DFT results

Q: What does BEEF-vdW give for Ca2Pd in I4/mcm, #140?
A: The volume of the conventional unit cell (Z = 4) is 342.6 Å³ and the volume per atom is 28.55 Å³.

Task: estimate the PBEsol result for Cd3S2Se in C2/m, #12.
Answer: volume of the conventional unit cell (Z = 4) 496.1 Å³

Q: What does LDA give for YNiP2 in I-4m2?
A: The volume of the conventional unit cell (Z = 2) is 126.7 Å³.

Task: estimate the PBEsol result for ordered Hf0.25Ti0.75N in Cmmm, #65.
Answer: volume of the conventional unit cell (16 atoms) 158.0 Å³

Q: What does LDA give for WNi7 in P-6m2, #187?
A: The volume of the conventional unit cell is 84.96 Å³ and the number of formula units Z is 1.

Q: What does PBEsol give for EuCu2Al in R-3m, #166?
A: The volume of the conventional unit cell (hexagonal axes) is 228.5 Å³, the number of formula units Z is 3 and the volume per atom is 19.04 Å³.

Task: estimate the r2SCAN+rVV10 result for Y6AsTe5 in C2/m.
Answer: volume of the conventional unit cell 679.4 Å³ and number of atoms in the cell 24

Task: estimate the rev-vdW-DF2 result for ScSiSe3 in Cmc2_1, #36.
Answer: volume of the conventional unit cell (Z = 4) 462.2 Å³